| Formula | Space group | System | Functional | Remark | Result |
|---|---|---|---|---|---|
| Ag1 Al4 Co1 Ni1 Pt1 | Pmmm, No. 47 | - | HSE06 | doubtful: it relaxed to a cell whose proportions differ from the given one's by over 8% | calculated band-gap energy 0.00 eV |
| Ba2 Cr1 O4 | P2$_1$/c, No. 14 | - | r²SCAN+U | - | maximum phonon frequency 803 cm^-1; maximum ω$_{LO}$(Γ) 803 cm^-1; average phonon frequency ⟨ω⟩ 278 cm^-1; Θ$_D$ from the first moment of the phonon DOS 534 K; width of the largest phonon bandgap 267 cm^-1; zero-point energy 51.8 meV atom⁻¹ |
| Ga2 S2 Te1 | I4$_1$md, No. 109 | -0.5% strain applied along the [100] axis | HSE06 | - | calculated minimum direct energy gap 3.173 eV |
| wurtzite BP | - | -1.6% strain applied along the [11-20] axis | PET-OMat-S (machine-learned potential) | - | lowest zone-center optical phonon frequency (negative if imaginary) 210.8 cm^-1 |
| monoclinic bismuth oxide (010) covered by orthorhombic germanium monosulfide (100), fit 2 | - | - | r²SCAN+rVV10 | - | ideal work of separation 0.381 J/m²; minimum distance across the interface d$_{min}$ 1.88 angstrom; interface dipole potential step ΔV 1.23 eV |
| F11 Mn6 O1 | C2, No. 5 | - | r²SCAN+U shifted to the HSE06 gap | - | long-wavelength refractive index 1.75; ε$_∞$ 3.07; long-wavelength Δn 0.318; optical anisotropy Δn (589 nm) 2.101; photon energy hν at the 1 per micron onset of direct absorption 1.42 eV |
| YSc2Se | Cmcm | - | r²SCAN | - | avg. Bader charge (Y) 1.04 e; avg. Bader charge (Sc) 0.38 e; avg. Bader charge (Se) -1.79 e |
| ordered Ga$_{1.5}$Al$_{0.5}$O$_3$ | P-1, No. 2 | - | r²SCAN | - | energy above the convex hull 3 meV atom⁻¹; cohesive energy 5.30 eV per atom; crystal density 5.42 g cm⁻³ |
| Ca3 N1 | R-3c, No. 167 | - | r²SCAN | - | crystal density 1.89 g cm⁻³; energy relative to the most stable decomposition products 30 meV atom⁻¹; cohesive energy 3.40 eV per atom; total density of states (TDOS) at E$_F$ 0.53 per eV per atom |
| S2 Se1 Sn6 Te3 | C2/m, No. 12 | - | PET-MAD-S 1.6 (machine-learned potential) | - | lowest zone-center optical phonon frequency (negative if imaginary) -77.57 cm^-1 |
| Fe1 Ga1 Zr4 | P4/mcc, No. 124 | - | r²SCAN | - | avg. Bader charge (Zr) 0.76 e; avg. Bader charge (Fe) -1.56 e; avg. Bader charge (Ga) -1.48 e |
| Rh2 Sb1 | Fm-3m, No. 225 | - | r²SCAN | - | L* (CIELAB colour) 78; CIE a* 4; b* value 14; chroma in the CIE L*a*b* colour space 14 |
| Eu1 N7 Si4 Y1 | P6$_3$mc, No. 186 | - | r²SCAN | - | avg. Bader charge (Eu) 1.53 e; avg. Bader charge (Y) 2.16 e; avg. Bader charge (Si) 3.15 e; avg. Bader charge (N) -2.32 e |
| Hf15 Si16 Sr1 | Cm, No. 8 | isolated Sr impurity | r²SCAN | - | dopant heat of solution ΔH$_{sol}$ 1.47 eV; dopant solution enthalpy ΔH$_{sol}$ at the solid solubility limit 2.56 eV; volume change per dopant atom 14.0 Å^3 |
| Ca1 Mg2 N4 W1 | Pmn2$_1$, No. 31 | valence-band holes | HSE06 with spin–orbit coupling | - | maximum power factor divided by relaxation time at room temperature 24 ×10¹⁰ W/(m K² s); maximum power factor divided by relaxation time at 600 K 37 ×10¹⁰ W/(m K² s); maximum power factor divided by relaxation time at 900 K 39 ×10¹⁰ W/(m K² s) |
| Au6 Pd2 V1 | C2/m, No. 12 | - | r²SCAN | - | magnetization M 0.00 μB/atom |
| Cd1 Cl6 K1 Sb1 | P312, No. 149 | (0001)-plane biaxial strain: -2% | PBEsol | - | lowest zone-center optical phonon frequency (negative if imaginary) 33.22 cm^-1; average high-frequency dielectric constant 3.270; isotropically averaged refractive index n(λ → ∞) 1.808; optical anisotropy Δn (n$_e$ − n$_o$) -0.189 |
| In1 Ni2 Zr2 | P4/mbm, No. 127 | (100) surface, Zr termination above Ni | r²SCAN | - | workfunction 3.68 eV |
| Fe3 Mg1 Mn3 P4 | P-6m2, No. 187 | - | r²SCAN | - | average interband dielectric loss factor ε″ over the 800–2500 nm band 30 |
| Ba1 F1 P1 Zn1 | P4/nmm, No. 129 | zinc-site lithium (Li$_\text{Zn}$) | r²SCAN with HSE06 band edges | - | transition level ε(0/-) measured from the VBM 0.05 eV; transition level ε(0/-) measured down from the CBM 1.18 eV |
| MgPSe$_3$/PtTeSe heterobilayer | - | - | r²SCAN+rVV10 with HSE06 band edges | this method failed a lab check: barrier for holes | hole barrier from PtTeSe into MgPSe$_3$ 1.02 eV |
| amorphous silicon tantalum aluminum oxynitride (Si$_{0.56}$Ta$_{0.32}$Al$_{0.12}$O$_{1.05}$N$_{0.7}$) | - | - | a learned potential | - | density (d) 4.607 g cm⁻³; number density n 73.736 atoms/nm³; coordination number averaged over all cations 4.371 |
| Pd1 Pt5 | Cmmm, No. 65 | - | r²SCAN | metallic, and in good metals electrons carry most of the heat | Pugh's ductility index (B/G) 4.75; longitudinal wave velocity 4.05 km/s; transverse sound velocity 1.64 km/s; average sound velocity 1.86 km/s; Debye temperature 222 K; minimal lattice thermal conductivity (k$_{min}$) 0.66 W/(m·K) |
| sigma-Ta$_2$Al | P4$_2$/mnm, No. 136 | T = 600 K | r²SCAN | - | median phonon MFP for thermal transport 57 nm; median phonon group velocity (heat-carrying modes) 2.4 km/s; median phonon lifetime (heat-carrying modes) 24 ps |
| Ga1 Rh1 Sn1 | F-43m, No. 216 | - | r²SCAN | - | plasma frequency 7.53 eV; rms band velocity at the Fermi level 9.11 ×10⁵ m/s; resistivity–mean free path product (ρλ) 8.11 ×10⁻¹⁶ Ω m² |
| Co1 Ir1 P1 | F-43m, No. 216 | (100) surface, P termination above CoIr | r²SCAN | - | workfunction 4.88 eV |
| chalcopyrite AgAlS2 | I-42d | S vacancy, in the growth that favours it most | r²SCAN with HSE06 band edges | - | ΔE$_f$(q = +2) with the Fermi energy at the VBM 0.14 eV; ΔE$_f$(q = 0) with the Fermi energy at the VBM 2.05 eV; ΔE$_f$(q = -1) with the Fermi energy at the VBM 4.69 eV; ΔE$_f$(q = -2) with the Fermi energy at the VBM 8.60 eV |
| Ba3 Bi2 O6 | I4/mmm, No. 139 | - | r²SCAN shifted to the HSE06 gap with spin–orbit coupling | - | long-wavelength refractive index 2.45; ε$_∞$ 6.00; real part of the complex refractive index at 589 nm 2.59; long-wavelength Δn 0.273; optical anisotropy Δn (589 nm) 0.296; photon energy hν at the 1 per micron onset of direct absorption 1.33 eV |
| Cs2 Mn1 S4 Si1 | Fddd, No. 70 | - | r²SCAN+rVV10 | - | formation enthalpy -1.28 eV per atom |
| PaPt2In | Amm2 | - | r²SCAN | - | magnetization M 0.00 μB/atom |
| C3 Si4 Sn3 | R3m, No. 160 | - | PET-OMat-S (machine-learned potential) | - | volume per atom 18.1 Å³/atom |
| Ac1 F4 Na1 | P4/mmm, No. 123 | - | r²SCAN shifted to the HSE06 gap | - | long-wavelength refractive index 1.47; ε$_∞$ 2.17; real part of the complex refractive index at 589 nm 1.48; long-wavelength Δn 0.014; optical anisotropy Δn (589 nm) 0.014; reciprocal dispersive power 98 |